First-principles data

According to r2SCANh, of the electrons alone, at long wavelengths, Ca2 Ge3 O8 (C2/m, monoclinic) has a Δn of 0.087 and a refractive index of 1.811.
At the r2SCANh, of the electrons alone, at long wavelengths level, Ag1 O3 Te1 (P2_1/m, monoclinic) shows a Δn of 0.120 and a refractive index of 2.146.
According to r2SCANh, of the electrons alone, at long wavelengths, β-SrCN2 (R-3m) has a Δn of 0.400 and a refractive index of 1.718.